First-principles data

At the HSE06+SOC level, electrons in CaCrO4 in Cmcm shows a (S²σ/τ)_max at room temperature of 17 ×10¹⁰ W/(m K² s), a (S²σ/τ)_max at T = 600 K of 23 ×10¹⁰ W/(m K² s) and a (S²σ/τ)_max at T = 900 K of 22 ×10¹⁰ W/(m K² s). At the DFT (r2SCAN) level, Sc₃Mg₁₂Zr in P4/mmm shows an optical reflectivity R at 450 nm of 55 %, an optical reflectivity R at 550 nm of 55 %, an optical reflectivity R at 633 nm of 57 % and an optical reflectivity R at 650 nm of 58 %. At the rev-vdW-DF2 level, In₃Te₄Br in C2 shows a formation energy per atom of -0.32 eV per atom. At the r2SCAN+U level, Rb₂CoSi₃O₉ in P1̄ shows a density of 3.93 g cm⁻³. At the DFT (r2SCAN) level, Sc₂Rh₃Si in R3̄m shows an imaginary part of the dielectric constant due to interband transitions at 3 eV of 13 and an imaginary part of the dielectric constant due to interband transitions at 5 eV of 8.1. According to HSE06+SOC, electrons in Pb5I2F8 in R3m has an absolute Seebeck coefficient S(T = 900 K) at doping level N = 1e+18 cm⁻³ of -706 μV K⁻¹, an absolute Seebeck coefficient S(T = 900 K) at doping level N = 1e+19 cm⁻³ of -508 μV K⁻¹, an absolute Seebeck coefficient S(T = 900 K) at doping level N = 1e+20 cm⁻³ of -309 μV K⁻¹ and an absolute Seebeck coefficient S(T = 900 K) at doping level N = 1e+21 cm⁻³ of -110 μV K⁻¹. At the HSE06+D3 level, CI₃F₃Si in C2/m (at 3 gigapascals) (remark: doubtful) shows an electron effective mass m* of 0.88 m_e. According to DFT (r2SCAN), a dilute Ba impurity in Zr₂Fe₃Si in P6₃/mmc (remark: it replaces Zr; with a chemical potential of -0.58 eV for the replaced atom) has a solution energy relative to the elemental solute of 4.07 eV. According to r2SCAN+U, Fe₂O(BO₃) in Pmc2₁ has a convex hull distance ΔE_hull of 15 meV/atom and a density of 4.49 g cm⁻³. According to DFT (r2SCAN), Ca₃Y₃MgS₈ in R3̄m has a real part of the relative permittivity at 633 nm of 3.6 and an Im(ε) at 633 nm of 0.32. At the DFT (r2SCAN) level, Y₂Ir₆B in Fm3̄m shows a modulus of rigidity of 123 GPa, a Young modulus of 314 GPa, a Poisson coefficient of 0.28, a density of 16.1 g cm⁻³, an inverse volume compressibility of 239 GPa and a universal anisotropic index of 0.04. At the r2SCAN+SOC level, NiPd2Pt9 in P4/mmm shows a mL(Ni) with spins along the c direction of -0.015 μ_B, a mL(Pd) with spins along the c direction of -0.031 μ_B, an orbital contribution to the Ni magnetic moment with spins oriented along the a axis of -0.031 μ_B and an orbital contribution to the Pd magnetic moment with spins oriented along the a axis of -0.034 μ_B. At the r2SCAN+rVV10 level, K₂NpPu₂S₆ in C2/m shows a cohesive energy (E_coh) of 4.90 eV per atom and a density of 5.23 g cm⁻³. At the hybrid DFT (HSE06) level, ordered In₀.₅Al₀.₅P in Pmn2₁ shows a Nv*K* for holes (HSE06) of 1.8, a minimum effective mass of holes over all directions at the HSE06 level of 0.20 m_e, a maximum effective mass of holes over all directions with the HSE06 hybrid functional of 1.58 m_e, a smallest HSE06 direct gap between the top two valence bands near the band edge of 0.21 eV, an assured HSE06 complexity factor for holes of 1.8 and an assured hole DOS mass mdh calculated with the HSE06 hybrid functional of 0.67 m_e. At the EAM (force field) level, Ta2AlCo5 in C222 shows a V/N of 13.0 Å^3/atom. According to r2SCAN+rVV10, C₄H₁₄MnN₈O₆ in P1̄ (remark: without LO-TO splitting) has a top zone-centre optical mode of 3573 1/cm.